compound, symmetry, case, functional, remark, result
CuAuSn, I4/mmm, +1.5% biaxial strain in the (001) plane, r2SCAN+SOC, -, "near-Fermi-level density of states (DOS, window half-width ≈ 0.2 eV) 0.293 states/eV per atom; ⟨σ∥⟩ (tension positive) 1.370 GPa"
BaGeO, R-3m, on the lattice of BaGeF, vdW-DF-cx, -, "near-Fermi-level density of states (DOS, window half-width ≈ 0.2 eV) 0.346 states/eV per atom"
La2Mo2Al2C, C2/m, on the lattice of La2Fe2Al2C, r2SCAN, -, "near-Fermi-level density of states (DOS, window half-width ≈ 0.2 eV) 0.802 states/eV per atom"
ScPd8, I4/mmm, -, mBEEF, -, "near-Fermi-level density of states (DOS, window half-width ≈ 0.2 eV) 1.023 states/eV per atom"
YWO4, Cmmm, "-3% biaxial strain in the (001) plane, other dimensions held", AM05, -, "near-Fermi-level density of states (DOS, window half-width ≈ 0.2 eV) 0.388 states/eV per atom"
Sr2LiSi, Amm2, -, r2SCAN, -, "near-Fermi-level density of states (DOS, window half-width ≈ 0.2 eV) 0.730 states/eV per atom; ⟨vF⟩ 2.709 10⁵ m/s; intraband plasma frequency ωp (isotropic average) 2.459 eV; direction-averaged resistivity scaling figure of merit (ρ0λ) 25.44 10⁻¹⁶ Ω m²"
SiS, Cmc21, +2% biaxial strain in the (010) plane, LDA, doubtful: the cell's symmetry or starting geometry may have kept it from a lower structure, "near-Fermi-level density of states (DOS, window half-width ≈ 0.2 eV) 0.059 states/eV per atom; strain energy Es 7.375 meV/atom; ⟨σ∥⟩ (tension positive) 2.316 GPa"
Ru3Co3Ni2Al4, P2/m, "(100) face, 6.1 Å film", HISS, -, "near-Fermi-level density of states (DOS, window half-width ≈ 0.2 eV) 0.210 states/eV per atom; spin polarization near EF 5.04 %; max. atomic spin moment ms 1.820 μB"
Ti2Rh2Co2ZnAl, P-4m2, -, WC, -, "near-Fermi-level density of states (DOS, window half-width ≈ 0.2 eV) 0.617 states/eV per atom"
Fe5CoNi, R3m, +3% biaxial strain in the (10-10) plane, r2SCAN, -, "near-Fermi-level density of states (DOS, window half-width ≈ 0.2 eV) 0.728 states/eV per atom; spin polarization near EF -64.84 %; max. atomic spin moment ms 2.800 μB"
MgRhZnGa, F-43m, -, r2SCAN+SOC, -, "near-Fermi-level density of states (DOS, window half-width ≈ 0.2 eV) 0.360 states/eV per atom; ⟨vF⟩ 8.541 10⁵ m/s"
La8PtAu2, -, "(110)-oriented film, about 10 Å thick (on the ordered crystal's own axes), with Lu for the outermost La", PBEsol, -, "near-Fermi-level density of states (DOS, window half-width ≈ 0.2 eV) 1.322 states/eV per atom"